Simulation summary

When a Mg_{Bi} center in triclinic Bi2S6O21 in #2 (2i site at (0.34, 0.41, 0.72)) is calculated with HSE (remark: further charges may be stable), the E(-1/0) - E_VBM is 0.87 eV and the E_CBM - E(-1/0) is 5.15 eV.